Computed values

Sr2Pd7 (space group R-3m, rhombohedral) was studied in r²SCAN, where its plasma frequency equals 2.97 eV, its rms Fermi velocity equals 2.95 ×10⁵ m/s, its resistivity times mean free path equals 19.5 ×10⁻¹⁶ Ω m², its lowest plasma frequency equals 2.83 eV, its highest plasma frequency equals 3.04 eV and its resistivity times mean free path along best axis equals 19.0 ×10⁻¹⁶ Ω m².
Within r²SCAN, La3In4Al2 (space group C2/m) is found to have a plasma frequency of 2.76 eV, a rms Fermi velocity of 4.15 ×10⁵ m/s, a resistivity times mean free path of 29.1 ×10⁻¹⁶ Ω m², a lowest plasma frequency of 2.59 eV, a highest plasma frequency of 2.89 eV and a resistivity times mean free path along best axis of 26.5 ×10⁻¹⁶ Ω m².
Within r²SCAN, Ba3Sr2Ca (space group Cmmm, orthorhombic) is found to have a plasma frequency of 1.49 eV, a rms Fermi velocity of 2.22 ×10⁵ m/s, a lowest plasma frequency of 1.39 eV and a highest plasma frequency of 1.66 eV.
NbGe2 (space group P6222) was studied in r²SCAN, where its plasma frequency equals 3.44 eV, its rms Fermi velocity equals 3.81 ×10⁵ m/s, its resistivity times mean free path equals 17.8 ×10⁻¹⁶ Ω m², its lowest plasma frequency equals 3.29 eV, its highest plasma frequency equals 3.71 eV and its resistivity times mean free path along best axis equals 17.6 ×10⁻¹⁶ Ω m².
Within r²SCAN, Ca2Mg3Ag2 (space group C2/m, monoclinic) is found to have a plasma frequency of 4.98 eV, a rms Fermi velocity of 7.18 ×10⁵ m/s, a resistivity times mean free path of 15.2 ×10⁻¹⁶ Ω m², a lowest plasma frequency of 4.08 eV, a highest plasma frequency of 5.84 eV and a resistivity times mean free path along best axis of 11.8 ×10⁻¹⁶ Ω m².
Within r²SCAN, NbIrP (space group Pnma, orthorhombic) is found to have a plasma frequency of 1.39 eV, a rms Fermi velocity of 1.93 ×10⁵ m/s, a resistivity times mean free path of 56.1 ×10⁻¹⁶ Ω m², a lowest plasma frequency of 1.15 eV, a highest plasma frequency of 1.64 eV and a resistivity times mean free path along best axis of 39.6 ×10⁻¹⁶ Ω m².
Within r²SCAN, Y3Pt2ZnIn3 (space group P-62m, hexagonal) is found to have a plasma frequency of 3.87 eV, a rms Fermi velocity of 6.02 ×10⁵ m/s, a resistivity times mean free path of 21.4 ×10⁻¹⁶ Ω m², a lowest plasma frequency of 2.75 eV, a highest plasma frequency of 5.46 eV and a resistivity times mean free path along best axis of 12.3 ×10⁻¹⁶ Ω m².
Within r²SCAN, Sc3Ni8Ge (space group R3m, rhombohedral) is found to have a plasma frequency of 2.47 eV, a rms Fermi velocity of 2.02 ×10⁵ m/s, a resistivity times mean free path of 17.2 ×10⁻¹⁶ Ω m², a lowest plasma frequency of 2.12 eV, a highest plasma frequency of 2.62 eV and a resistivity times mean free path along best axis of 15.2 ×10⁻¹⁶ Ω m².